r2SCAN+rVV10 gives α2-Ti3Al(10-10) deposited on trigonal BaSb2O6(11-20) (remark: this method failed a lab check: work of separation) a work of separation of 4.51 J/m².

r2SCAN+rVV10 predicts that trigonal Te(10-10) deposited on tetragonal LaCuOSe(100) has a work of separation of 0.507 J/m², a shortest distance across of 2.70 Å and an interface dipole of 0.536 eV.

r2SCAN+rVV10 predicts that cubic CrN(100) deposited on TiO2(100) (P42/mnm) has a work of separation of 1.57 J/m², a shortest distance across of 1.92 Å and an interface dipole of -1.31 eV.

r2SCAN+rVV10 predicts that orthorhombic LiC(112) deposited on cubic CdS(110) has a work of separation of 0.917 J/m², a shortest distance across of 2.28 Å and an interface dipole of -0.946 eV.

r2SCAN+rVV10 gives monoclinic HfO2(10-1) deposited on monoclinic As2Se3(010) a work of separation of 0.620 J/m², a shortest distance across of 1.87 Å and an interface dipole of -0.631 eV.

r2SCAN+rVV10 gives tetragonal Nb5Si3(110) deposited on orthorhombic Mo2C(010) a work of separation of 5.53 J/m², a shortest distance across of 2.18 Å and a contact potential of -0.366 eV.

r2SCAN+rVV10 predicts that hexagonal Re(0001) deposited on tetragonal Mo5Ge3(110) has a work of separation of 4.92 J/m², a shortest distance across of 2.56 Å and a contact potential of 0.386 eV.

r2SCAN+rVV10 gives cubic AlP(111)A deposited on orthorhombic YCuS2(001) a work of separation of 0.846 J/m², a shortest distance across of 2.21 Å and an interface dipole of 0.288 eV.

r2SCAN+rVV10 predicts that cubic PdCu3(100) deposited on cubic CuI(100), lattice match 2 (remark: this method failed a lab check: work of separation) has a work of separation of 1.39 J/m².

r2SCAN+rVV10 predicts that tetragonal SrS2(001) deposited on cubic SnTe(100) has a work of separation of 1.22 J/m², a shortest distance across of 2.44 Å and an interface dipole of 2.30 eV.

r2SCAN+rVV10 gives cubic ThN(111) deposited on hexagonal GaN(0001)A (remark: this method failed a lab check: work of separation) a work of separation of 3.78 J/m².

r2SCAN+rVV10 gives P4/nmm BiOF(001) on I-42m Cu2ZnGeS4(001) a work of separation of 0.486 J/m², a shortest distance across of 2.23 Å and an interface dipole of -0.546 eV.